DFT results

[PET-MAD-S 1.6 (machine-learned potential)] In2S (space group Cmcm, #63): heat of formation = -0.41 eV/atom
[DFT-HSE06] BaAlO(BO3) (space group Cccm, #66): κph(300 K) along a from HSE06 Boltzmann transport calculations = 2.40 W/(m K), κ_lat along the b axis at room temperature from the phonon Boltzmann equation in HSE06 = 1.34 W/(m K), component of the lattice thermal conductivity tensor along c at room temperature (DFT-HSE06, BTE) = 3.77 W/(m K), phonon mean free path at 50% cumulative lattice thermal conductivity at room temperature (BTE, HSE06) = 13.1 nm, average isotopically pure lattice thermal conductivity at room temperature (BTE, HSE06) = 2.52 W/(m K), τ_4ph⁻¹/τ_tot⁻¹ for heat-carrying phonons at room temperature (HSE06, Boltzmann equation) = 18.1 %
[DFT-HSE06] NaEu2O3 (space group Immm): calculated spin-resolved band gap (one channel) = 5.54 eV
[ensemble Monte Carlo (on r2SCAN's valleys corrected by HSE06)] BaAs2P (space group C2/m, #12) (remark: with couplings borrowed from higher states): electron drift velocity reduction from E_peak to 2E_peak = 11 %, peak electron drift velocity = 0.79 10⁷ cm/s, electric field to reach 90% of the maximum electron drift velocity = 31 kV/cm, longitudinal electron mobility (∥ E, Monte Carlo) = 260 cm²/(V s), mean electron energy ⟨E⟩ (F = 100 kV/cm) = 0.398 eV, mean electron velocity over the first 50 nm of travel (E = 100 kV/cm) = 1.49 10⁷ cm/s
[DFT-r2SCAN] MoSi (space group Pnma, #62): average interband ε₂ between 800 and 2500 nm = 31
[DFT-r2SCAN] GaPOTeSe2 (space group P1, #1): cell volume per atom = 26.1 Å³/atom
[r2SCAN+U] LaCrO3 (space group R-3c): calculated bandgap energy = 2.96 eV; vs experiment: LaCrO3 (orthorhombic, Pnma): optical gap 3.4 eV (optical measurement)
[DFT-r2SCAN] Ag2HgSiSeS3(1 1 -1) surface (space group Cm, #8) (remark: perhaps lowered by a distortion): surface formation energy = 0.32 J m-2
[DFT-HSE06] BaSrBi2O2Te3 (space group Cm, #8), on the lattice of BaSrBi2O2Se3: mean nearest-neighbour distance = 2.482 angstrom, average first-shell bond length around the Te site = 3.216 angstrom
[r2SCAN+rVV10] CsMgPuSe3 (space group Cmcm, #63): cell volume per atom = 32.1 Å³/atom
[CHGNet 0.3.0 (machine-learned potential)] Ni5Al3 (space group Cmmm, #65), +1% biaxial strain in the (010) plane (remark: doubtful: it relaxed to a cell whose proportions differ from the given one's by over 8%): lowest ω_opt(Γ) (< 0 if imaginary) = 64.69 cm^-1
[r2SCAN+rVV10] Cd2Sn2AsP3 (space group C2, #5): absolute value of the nuclear quadrupole coupling constant of arsenic = 119 MHz, max. NQR freq. (As) = 64.0 MHz
[r2SCAN+rVV10 shifted to the HSE06 gap] Dy5C2Br9 (space group P21/c): n at 589 nm along the indicatrix axis 54° from the crystallographic c axis = 2.23, n (E ∥ b, λ = 589 nm) = 2.32, RI at 589 nm (vibration direction 23° from a) = 2.32
[DFT-r2SCAN] RbFe2S3 (space group Cmcm): average Rb Bader charge = 0.86 e, average Fe Bader charge = 1.00 e, average S Bader charge = -0.95 e
[DFT-r2SCAN] alpha-quartz SiO2(10-10) surface (space group P3_221, #154), top layer Si, then O, from the bulk band edges: E_vac − E_VBM = 10.13 eV; vs experiment: SiO2 (amorphous): surface ionisation energy 9.4 eV
[DFT-r2SCAN] MoS2 (space group P6_3/mmc, #194), migration of the N_S–V_S pair, bulk 2H, charge state -1, unpaired electrons: 2: migration barrier within the (0 0 1) plane = 2.65 eV, highest saddle-point energy for solute jumps = 2.65 eV